DFT results

According to r2SCAN with HSE06 band edges, the Be(B) defect in YBS3O12 (C2/c) (remark: further charges may be stable) has a (1-/0) charge transition level above the VBM of 1.90 eV and a (1-/0) charge transition level below the CBM of 5.66 eV.
According to HSE06 hybrid DFT, the La(Sr) defect in Sr3B6O11F2 (P21) (site 2a at 0.45 0.16 0.95) has a (0/1+) charge transition level above the VBM of 5.83 eV, a (0/1+) charge transition level below the CBM of 1.41 eV, a (1-/0) charge transition level above the VBM of 5.89 eV and a (1-/0) charge transition level below the CBM of 1.36 eV.